Simulation summary

Compound & Space group & Case & Functional & Result \\
\hline
Ti2Ni2Ir2ZnAl & P-4m2, tetragonal & - & r2SCAN & energy above hull (E_hull) 11 meV/atom; energy of cohesion 5.48 eV atom⁻¹; DOS at E_F 0.49 per eV per atom; bare Sommerfeld coefficient 9.20 mJ/(mol K²); crystallographic density D_x 10.7 g/cc; formation energy with SOC -0.726 eV atom⁻¹ \\
Ni2Si3 & P63/mmc & - & r²SCAN, harmonic, at constant volume & harmonic phonon specific heat C_ph at 298 K using the r2SCAN functional 107.5 J/(mol K) \\
NiRhPdGa & F-43m, cubic & ε_biax = -2% in the (001) plane & PBEsol+DMFT & coefficient of the T-linear term in the electronic heat capacity 33.532 mJ/(mol K²) \\
Hf2Ti2O & P-3m1, trigonal & - & PBEsol+DMFT & coefficient of the T-linear term in the electronic heat capacity 12.945 mJ/(mol K²) \\
HfTiPd6 & P4/mmm, tetragonal & - & r2SCAN & energy above hull (E_hull) 12 meV/atom; energy of cohesion 5.21 eV atom⁻¹; DOS at E_F 0.19 per eV per atom; bare Sommerfeld coefficient 3.52 mJ/(mol K²); crystallographic density D_x 11.76 g/cc; formation energy with SOC -0.756 eV atom⁻¹ \\
La2ON & R-3m, rhombohedral & - & r²SCAN, harmonic, at constant volume & harmonic phonon specific heat C_ph at 298 K using the r2SCAN functional 90.8 J/(mol K) \\
Zr2RhAu3 & P4mm, tetragonal & - & r²SCAN, harmonic, at constant volume & harmonic phonon specific heat C_ph at 298 K using the r2SCAN functional 145.2 J/(mol K) \\
CoSbO2(PO4) & P-1, triclinic & - & PET-OMat, harmonic, on a structure that the potential relaxed and DFT didn't & ω_upper/ω_lower of the lowest phonon gap (MLIP, 1 if none) 1.14; zero-point energy from a machine-learned potential 79.3 meV/atom; S_vib (298 K, MLIP) 161.1 J/(mol K) \\
Fe3Ir5 & Cmmm, orthorhombic & - & r2SCAN & energy above hull (E_hull) 42 meV/atom; energy of cohesion 6.32 eV atom⁻¹; DOS at E_F 0.82 per eV per atom; bare Sommerfeld coefficient 15.52 mJ/(mol K²); crystallographic density D_x 17.25 g/cc; formation energy with SOC -0.117 eV atom⁻¹ \\
marcasite-type RuSb2 & Pnnm & - & r2SCAN & lowest ω_opt(Γ) (< 0 if imaginary) 93.43 cm-1; average linear thermal expansion coefficient at 300 K 6.888 ppm/°C; Grüneisen parameter at 300 K 1.416; heat capacity at 300 K under constant pressure 71.40 J/(mol K); entropy S at T = 298.15 K 99.06 J/(mol K) \\
ZrAg2 & Cmcm & - & r2SCAN & energy above hull (E_hull) 27 meV/atom; energy of cohesion 3.86 eV atom⁻¹; DOS at E_F 0.29 per eV per atom; bare Sommerfeld coefficient 2.01 mJ/(mol K²); crystallographic density D_x 9.03 g/cc \\
Sr2Pt4GeSi3 & P-4m2, tetragonal & - & r2SCAN & energy above hull (E_hull) 27 meV/atom; energy of cohesion 5.36 eV atom⁻¹; DOS at E_F 0.41 per eV per atom; bare Sommerfeld coefficient 9.7 mJ/(mol K²); crystallographic density D_x 9.91 g/cc; formation energy with SOC -0.923 eV atom⁻¹ \\
LaMgRh2Si2 & P-3m1, trigonal & - & r2SCAN & energy above hull (E_hull) 23 meV/atom; energy of cohesion 5.23 eV atom⁻¹; DOS at E_F 0.45 per eV per atom; bare Sommerfeld coefficient 6.36 mJ/(mol K²); crystallographic density D_x 6.48 g/cc \\
Cs2NiRhS4 & P2/c, monoclinic & uniaxial strain ∥ [010]: -3% & PBEsol+DMFT & coefficient of the T-linear term in the electronic heat capacity 29.024 mJ/(mol K²) \\
WMn3Pt12 & P4/mmm, tetragonal & - & r2SCAN & energy above hull (E_hull) 7 meV/atom; energy of cohesion 5.82 eV atom⁻¹; DOS at E_F 0.69 per eV per atom; bare Sommerfeld coefficient 25.9 mJ/(mol K²); crystallographic density D_x 18.52 g/cc; formation energy with SOC -0.433 eV atom⁻¹ \\
LaCuSi3 & I4mm & - & r²SCAN, harmonic & ratio of the frequencies just above and just below the lowest phonon gap in r2SCAN (1 for a gapless spectrum) 1.06; r2SCAN-calculated energy of zero-point motion 36.4 meV/atom; r2SCAN phonon entropy S_ph(298 K) 154.0 J/(mol K) \\